DFT results

Ba₃InRuIrO₉ [No. 186] by DFT-r2SCAN → density-of-states mass of conduction electrons 13 m_0, N_C (300 K) 1.2e+21 per cm³, ΔE to next CB (same spin) 0.00 eV, effective mass of holes 8.0 m_0, hole density-of-states effective mass 10 m_0, VB effective density of states at 300 K 8.4e+20 per cm³
Cs2Ce(BO3)2 [R-3m] by DFT-r2SCAN → density-of-states mass of conduction electrons 28 m_0, N_C (300 K) 3.7e+21 per cm³, splitting between the lowest and second-lowest conduction bands 0.13 eV, effective mass of holes 2.5 m_0, hole density-of-states effective mass 4.2 m_0, VB effective density of states at 300 K 2.1e+20 per cm³
ordered K₀.₇₅Li₀.₂₅Si [No. 62] by DFT-r2SCAN → density-of-states mass of conduction electrons 1.9 m_0, N_C (300 K) 6.3e+19 per cm³, splitting between the lowest and second-lowest conduction bands 0.00 eV, effective mass of holes 2.2 m_0, hole density-of-states effective mass 4.6 m_0, VB effective density of states at 300 K 2.5e+20 per cm³
YGa₂BO₆ [No. 15] by DFT-r2SCAN → density-of-states mass of conduction electrons 0.47 m_0, N_C (300 K) 8.1e+18 per cm³, splitting between the lowest and second-lowest conduction bands 1.57 eV, effective mass of holes 2.7 m_0, hole density-of-states effective mass 3.0 m_0, VB effective density of states at 300 K 1.3e+20 per cm³